Computed values

V8Mn2Co in C2/m, no. 12 by DFT-r2SCAN -> average QTAIM charge of V 0.40 e, average QTAIM charge of Mn -0.96 e, average QTAIM charge of Co -1.26 e
AgBSe2 in C2/m, no. 12 by r2SCAN+rVV10 -> average QTAIM charge of Ag 0.36 e, average QTAIM charge of B 0.91 e, average QTAIM charge of Se -0.63 e
C14H6Ag2N2NiO10 in P-1, no. 2 by r2SCAN+rVV10 -> elastic constant C45 -2.8 GPa, elastic constant C46 8.6 GPa, elastic constant C56 -0.1 GPa
MgCd4S5 in R3m, N on S's site, site 3a at 0 0 0.35 by r2SCAN+rVV10 with HSE06 band edges (remark: further charges may be stable) -> full width at half maximum of the emission band at 300 K for electron capture at charge 0 0.43 eV
ScPdB in Pmmm, no. 47 by DFT-r2SCAN -> heat of formation -0.8 eV per atom
YRhH6 in R-3m, no. 166 by DFT-HSE06 -> effective mass of electrons 0.50 m0
MnZrF6 (manganese hexafluorozirconate) in R-3, no. 148 by DFT-HSE06 (remark: doubtful) -> heat of formation -3.6 eV per atom
RbCuAuCl6 in P1 by r2SCAN+U+rVV10 -> atomic volume 27 Å3/atom
BaHfP2O8 in P-3m1 by DFT-HSE06 -> atomic volume 15 Å3/atom
interface of In0.125Al0.3125Ga0.5625N with Al0.625In0.375N, strained to ZnO (0001) by HSE06 + spin-orbit coupling -> calculated energy gap of In0.125Al0.3125Ga0.5625N 3.187 eV
V2Pd8Cu in Immm, no. 71 by DFT-r2SCAN -> heat of formation -0.2 eV per atom
MgNi3P2 in Amm2 by DFT-r2SCAN -> K_0 146 GPa
Ra2ZnF6 in P-3m1, no. 164 by WC -> effective mass of electrons 0.38 m0
Ba2SrThSe7 in Imm2 by r2SCAN+rVV10 -> NN Se–Se separation 2.37 Å, shortest Th–Se bond length 2.94 Å, shortest Sr–Se bond length 3.20 Å, shortest Ba–Se bond length 3.23 Å
SnMo4S3Se7 in P3m1, no. 156 by r2SCAN+rVV10 (remark: without LO-TO splitting) -> top zone-centre optical mode 351 1/cm
a-Al-Si-O (cation ratio Al:Si = 59:41) by r2SCAN+rVV10 (remark: a learned potential made the glass) -> amorphous limit of thermal conductivity (Cahill–Pohl) at 300 K 1.2 W/m-K, high-temperature minimum thermal conductivity (Cahill model) 1.5 W/m-K, P-wave velocity V_P 6.74 km s⁻¹, shear wave speed 3.91 km s⁻¹
monoclinic boron sulfide by DFT-r2SCAN -> heat of formation -0.5 eV per atom [lab value: formation enthalpy = -60.3 kcal/mol (298.15 K, crystalline)]
MnBr2 (manganese(II) bromide) in P-3m1, no. 164 by r2SCAN+U+rVV10 -> K_0 22 GPa [lab value: bulk modulus = 18.7 GPa]
MgTi2O5 in Cmc21 by DFT-r2SCAN -> distance to the convex hull 23 meV/atom, E_coh per atom 6.41 eV per atom, theoretical density 3.66 g/cm³ [lab value: MgTi2O5 (Cmcm): density = 3.66 g/cm³]
BaSrB2O5 in P21/c, no. 14 by r2SCAN shifted to the HSE06 gap -> refractive index n_a at 589 nm 1.65, index of refraction for b-polarized light (589 nm) 1.68, index of refraction at 589 nm for light polarized perpendicular to the ab-plane 1.69
hexagonal Sr(0001)/tetragonal Cu2HgGeS4(110) by r2SCAN+rVV10 (remark: this method failed a lab check: work of separation) -> W_sep 2.60 J m⁻²
Ta2PdS6 in C2/m, no. 12 by PBEsol + spin-orbit coupling -> critical temperature for superconductivity with Coulomb parameter μ* = 0.10 0.00 K, critical temperature for superconductivity with Coulomb parameter μ* = 0.16 0.00 K
La3Co2Ni4 in C2/m, no. 12 by DFT (LDA) -> density of states N(E) averaged over approximately E_F ± 0.4 eV 0.966 states/eV per atom
monoclinic lithium manganese sulfate by r2SCAN+U -> Néel temperature 6.1 K, magnetic transition temperature (MFA) 9.1 K, θ_CW -12 K, total magnon bandwidth W_mag 1.1 meV, maximum magnon propagation speed 0.70 km s⁻¹, lowest spin-wave speed c_min 0.19 km s⁻¹